Q: What does r²SCAN give for Ga7AlAs7Sb (space group R3m, no. 160)?
A: The volume of the conventional unit cell (hexagonal axes) is 1128 Å³ and the number of atoms in the cell is 48.

Q: What does MACE-MPA-0 (machine-learned potential) give for YInSe2 (space group R3m)?
A: The volume of the conventional unit cell (hexagonal axes) is 357.0 Å³, the number of formula units Z is 3 and the volume per atom is 29.75 Å³.

Q: What does r²SCAN give for Y3Cu2Al7 (space group R-3m, no. 166)?
A: The volume of the conventional unit cell (hexagonal axes) is 658.1 Å³ and the number of formula units Z is 3.

Task: estimate the PBEsol result for VSe (space group P63/mmc, no. 194).
Answer: volume of the conventional unit cell (Z = 2) 66.50 Å³

Task: estimate the PBEsol result for Cd2YAsO6 (space group R3, no. 146).
Answer: volume of the conventional unit cell (hexagonal axes, Z = 3) 361.1 Å³

Task: estimate the PBEsol result for WNi2 (space group Cmcm, no. 63).
Answer: volume of the conventional unit cell (Z = 4) 143.9 Å³ and volume per atom 11.99 Å³

Task: estimate the PBE result for MnTa2W2Cr (space group C2/m).
Answer: volume of the conventional unit cell (Z = 2) 186.8 Å³

Task: estimate the PBEsol result for Cu4Hf2Se5S (space group Pm).
Answer: volume of the conventional unit cell 242.0 Å³ and number of formula units Z 1

Task: estimate the rVV10 result for Lu2PbF2 (space group R-3m, no. 166).
Answer: volume of the conventional unit cell (hexagonal axes, Z = 3) 306.5 Å³

Q: What does PBE+D3 give for CuGaF4 (space group Cmmm, no. 65)?
A: The volume of the conventional unit cell is 151.8 Å³ and the number of atoms in the cell is 12.

Q: What does HSE06 give for In2Ga5As7 (space group R3m, no. 160)?
A: The volume of the conventional unit cell (hexagonal axes) is 1029 Å³ and the number of atoms in the cell is 42.

Q: What does PBEsol give for Al4HfZrC5 (space group R3m, no. 160)?
A: The volume of the conventional unit cell (hexagonal axes) is 389.2 Å³ and the number of formula units Z is 3.

Q: What does PBE+D3(BJ) give for Te (space group Pm-3m, no. 221)?
A: The volume of the conventional unit cell (1 atom) is 31.35 Å³.

Task: estimate the r²SCAN+D3(BJ) result for 2H-TaTe2 (space group P63/mmc, no. 194).
Answer: volume of the conventional unit cell (Z = 2) 164.4 Å³ and volume per atom 27.40 Å³

Q: What does GAM give for Hg3Zn4Se7 (space group R3, no. 146)?
A: The volume of the conventional unit cell (hexagonal axes) is 1175 Å³ and the number of formula units Z is 3.

Task: estimate the rev-vdW-DF2 result for Ca2SCl2 (space group R-3m, no. 166).
Answer: volume of the conventional unit cell (hexagonal axes, 15 atoms) 382.9 Å³

Q: What does SevenNet-0 (machine-learned potential) give for ScPtAg2 (space group P4/mmm)?
A: The volume of the conventional unit cell (4 atoms) is 70.55 Å³ and the volume per atom is 17.64 Å³.

Task: estimate the r²SCAN result for IrGe2 (space group Fm-3m, no. 225).
Answer: volume of the conventional unit cell 207.2 Å³ and number of atoms in the cell 12

Q: What does HSE06 give for AgCdHgGaTe4 (space group I-4)?
A: The volume of the conventional unit cell (16 atoms) is 529.5 Å³.

Task: estimate the r²SCAN result for YAgGa (space group C2/m, no. 12).
Answer: volume of the conventional unit cell 252.1 Å³ and number of atoms in the cell 12

Q: What does r²SCAN+U give for GaVO3 (space group Cmcm, no. 63)?
A: The volume of the conventional unit cell (20 atoms) is 201.8 Å³.

Q: What does PBEsol give for ZrTiSn2C4 (space group P3m1, no. 156)?
A: The volume of the conventional unit cell is 122.1 Å³ and the number of formula units Z is 1.

Task: estimate the PBE result for 2H-Si.
Answer: volume of the conventional unit cell (4 atoms) 82.01 Å³ and volume per atom 20.50 Å³

Task: estimate the r²SCAN result for Lu2OsPd (space group P4/mmm, no. 123).
Answer: volume of the conventional unit cell (Z = 1) 76.12 Å³